Computed values

Crystal & Symmetry & Method & Result \\
\hline
ScCoZn & Imma, no. 74 & r²SCAN & shear modulus μ 54.1 GPa; Young's modulus 140 GPa; Poisson's ratio (μ) 0.29; calculated density 6.22 g/cm^3; bulk modulus B 110 GPa; Ranganathan–Ostoja-Starzewski anisotropy index 0.40 \\
Li$_2$TcF$_6$ & P$\bar{3}$1m, no. 162 & r2SCAN+rVV10 & shear modulus μ 43 GPa; Young's modulus 109 GPa \\
calcium bromapatite (Ca$_5$(PO$_4$)$_3$Br) & - & r²SCAN & shear modulus μ 43 GPa; Young's modulus 109 GPa \\
ZnMnF$_6$ & P$\bar{3}$1c, no. 163 & r2SCAN+U & shear modulus μ 35.4 GPa; Young's modulus 85.4 GPa; Poisson's ratio (μ) 0.21; calculated density 4.27 g/cm^3; bulk modulus B 47.0 GPa; Ranganathan–Ostoja-Starzewski anisotropy index 0.51 \\
Sr$_3$Ga$_4$O$_9$ & P$\bar{1}$, no. 2 & r²SCAN & shear modulus μ 32 GPa; Young's modulus 84 GPa \\
CaAl$_2$O$_4$ & P2$_1$/c, no. 14 & r²SCAN & shear modulus μ 49 GPa; Young's modulus 124 GPa \\
CaFeP$_2$O$_7$ & P$\bar{1}$, no. 2 & r2SCAN+U & shear modulus μ 37.5 GPa; Young's modulus 97.7 GPa; Poisson's ratio (μ) 0.30; calculated density 3.53 g/cm^3; bulk modulus B 76.4 GPa; Ranganathan–Ostoja-Starzewski anisotropy index 1.3 \\
CaRhSi$_3$ & I4mm, no. 107 & r²SCAN & shear modulus μ 39.8 GPa; Young's modulus 107 GPa; Poisson's ratio (μ) 0.34; calculated density 4.41 g/cm^3; bulk modulus B 109 GPa; Ranganathan–Ostoja-Starzewski anisotropy index 0.55 \\
CaLaY$_2$ & P4mm, no. 99 & r²SCAN & shear modulus μ 18.9 GPa; Young's modulus 46.5 GPa; Poisson's ratio (μ) 0.23; calculated density 4.01 g/cm^3; bulk modulus B 28.7 GPa; Ranganathan–Ostoja-Starzewski anisotropy index 1.4 \\
ZrPd$_2$Pt & Cmcm, no. 63 & r²SCAN & shear modulus μ 77.9 GPa; Young's modulus 207 GPa; Poisson's ratio (μ) 0.33; calculated density 12.9 g/cm^3; bulk modulus B 202 GPa; Ranganathan–Ostoja-Starzewski anisotropy index 0.36 \\
MgNi$_4$Al$_3$ & P4/mmm, no. 123 & r²SCAN & shear modulus μ 70.9 GPa; Young's modulus 183 GPa; Poisson's ratio (μ) 0.29; calculated density 5.75 g/cm^3; bulk modulus B 143 GPa; Ranganathan–Ostoja-Starzewski anisotropy index 1.9 \\
Ag$_2$ZnSiTe$_4$ & I$\bar{4}$2m, no. 121 & r²SCAN & shear modulus μ 16 GPa; Young's modulus 44 GPa \\